Calculated properties

Compound & Symmetry & Method & Remark & Result \\
\hline
tetragonal CuAg₃ & #139 & PBEsol & - & conventional cell volume 123.2 Å³; number of atoms in the cell 8 \\
orthorhombic Ga₄Pt₂Sr & #62 & r2SCAN & - & conventional cell volume (Z = 4) 511.8 Å³ \\
monoclinic Ba₂N₂H & #15 & PET-OMat-S (machine-learned potential) & - & conventional cell volume (Z = 4) 433.6 Å³; volume per atom 21.68 Å³ \\
Mg3Hg3S4Se2 & P3m1 & PET-OMAD-S+D3(BJ) (machine-learned potential) & - & conventional cell volume (Z = 1) 290.7 Å³; volume per atom 24.22 Å³ \\
cubic NiHf & #227 & r2SCAN & - & conventional cell volume 238.7 Å³; number of formula units Z 8 \\
rutile NiF₂ & #136 & SevenNet-l3i5 (machine-learned potential) & - & conventional cell volume (Z = 2) 68.97 Å³; volume per atom 11.50 Å³ \\
monoclinic ordered GaP₀.₆As₀.₄ & #5 & PBEsol & - & conventional cell volume 421.6 Å³; number of atoms in the cell 20 \\
trigonal Mn₂NdLaAs₂Te₂ & #156 & r²SCAN+rVV10 & - & conventional cell volume 229.6 Å³; number of formula units Z 1; volume per atom 28.70 Å³ \\
CaFe2O4-type V₂NaO₄ & - & r2SCAN & - & conventional cell volume (28 atoms) 279.2 Å³ \\
tetragonal ordered In₀.₅Ga₀.₅N & #115 & PBEsol & - & conventional cell volume 53.11 Å³; number of atoms in the cell 4 \\
monoclinic Mo₅TaN₆ & #12 & LDA & - & conventional cell volume 235.3 Å³; number of atoms in the cell 24; volume per atom 9.805 Å³ \\
orthorhombic Nb₃ZrO₈ & #65 & MACE-MPA-0 (machine-learned potential) & - & conventional cell volume 300.6 Å³; number of atoms in the cell 24; volume per atom 12.52 Å³ \\
rock-salt MgS & Fm-3m & r²SCANh & - & conventional cell volume 140.5 Å³; number of formula units Z 4 \\
hexagonal YO & #194 & LAK & - & conventional cell volume (Z = 2) 58.41 Å³; volume per atom 14.60 Å³ \\
rhombohedral Ba₂RbO₆At & #148 & HSE06 & - & conventional cell volume (hexagonal axes) 554.3 Å³; number of atoms in the cell 30; volume per atom 18.48 Å³ \\
rhombohedral Ga₆PdPtBa₂ & #166 & PBEsol & - & conventional cell volume (hexagonal axes) 659.3 Å³; number of formula units Z 3 \\
monoclinic CsNCl & #14 & r²SCAN+rVV10 & - & conventional cell volume (Z = 4) 461.3 Å³; volume per atom 38.44 Å³ \\
paraelectric CsH₂PO₄ & - & revTPSS & - & conventional cell volume (16 atoms) 244.0 Å³ \\
monoclinic ZnBe₂ & #15 & PBEsol & - & conventional cell volume 119.3 Å³; number of formula units Z 4 \\
Al4NAs3 & Amm2 & r²SCAN-L & - & conventional cell volume 306.1 Å³; number of formula units Z 2 \\
monoclinic ordered Ta₀.₅Nb₀.₅WC₂ & #10 & r2SCAN & - & conventional cell volume (8 atoms) 86.29 Å³ \\
monoclinic YbThC₂H₂ & #8 & r2SCAN & - & conventional cell volume 167.5 Å³; number of atoms in the cell 12 \\
hexagonal Ag₃Cd & #194 & PBEsol & - & conventional cell volume (Z = 2) 138.4 Å³; volume per atom 17.30 Å³ \\
orthorhombic Al₂KGe₂ & #62 & r2SCAN & - & conventional cell volume (20 atoms) 473.0 Å³ \\
Co3PbC & Pm-3m & r2SCAN & doubtful & conventional cell volume (5 atoms) 58.94 Å³; volume per atom 11.79 Å³ \\
monoclinic TaSi₃C₄ & #8 & PBE & - & conventional cell volume 172.9 Å³; number of formula units Z 2 \\
cubic PbZrBa₂O₆ & #225 & MACE-MPA-0 (machine-learned potential) & - & conventional cell volume 636.3 Å³; number of atoms in the cell 40 \\
orthorhombic perovskite NbKO₃ & - & PBEsol & - & conventional cell volume 128.3 Å³; number of atoms in the cell 10 \\
tetragonal SnZnRu₄WTi & #123 & HSE06 & - & conventional cell volume (8 atoms) 116.1 Å³; volume per atom 14.51 Å³ \\
orthorhombic Zr₅B₄ & #71 & r2SCAN & - & conventional cell volume 263.9 Å³; number of formula units Z 2 \\
cubic RhSiB & #216 & r2SCAN & - & conventional cell volume (12 atoms) 152.8 Å³ \\
trigonal Hf₂TlBTe₂ & #164 & r²SCAN+rVV10 & - & conventional cell volume 140.6 Å³; number of atoms in the cell 6 \\